Calculated properties

With r2SCAN, we obtain for ThBe2Ge2 (P-3m1) a net magnetic moment μ of 0.00 μ_B/atom.
With rev-vdW-DF2, we obtain for CoBi2Se4 (R-3m) a net magnetic moment μ of 0.14 μ_B/atom.
With r2SCAN+rVV10, we obtain for Ba2PtTe (Fm-3m) a net magnetic moment μ of 0.00 μ_B/atom.
With r2SCAN, we obtain for rhombohedral calcium nitride (Ca₂N) (R3̄m) a net magnetic moment μ of 0.00 μ_B/atom.
With r2SCAN, we obtain for orthorhombic sodium praseodymium iron oxide (NaPrFe₂O₅) (P2₁2₁2₁) (remark: 4f moments left out) a net magnetic moment μ of 0.00 μ_B/atom.
With r2SCAN+U, we obtain for monoclinic lithium nickel ruthenium oxide (LiNiRuO₄) (C2) a net magnetic moment μ of 0.00 μ_B/atom.
Calculations on orthorhombic BBrF₆S (Pnma) with r2SCAN+D4 yield a net magnetic moment μ of 0.00 μ_B/atom.
Calculations on orthorhombic cesium gold telluride (Cs₅AuTe₂) (Cmcm) with PBE yield a net magnetic moment μ of 0.00 μ_B/atom.